Al$_2$BiSe$_4$ in P4/nnc by DFT-LDA → unit cell volume 723.3 Å³, number of formula units Z 4
NaVSb2 in P-6m2 by GGA-PBEsol → unit cell volume (12 atoms) 278.9 Å³